Computed values

At the DFT (r2SCAN) level, silver bismuth selenide (Ag5BiSe6) (C2/m) shows an E_above_hull of 45 meV atom⁻¹, a cohesion energy of 2.79 eV atom⁻¹, a total density of states (TDOS) at E_F of 0.43 per eV per atom, a bare electronic specific heat coefficient γ of 12.2 mJ/(mol K²), a density of 7.44 g cm⁻³ and a formation energy per atom including spin-orbit coupling of -0.116 eV atom⁻¹.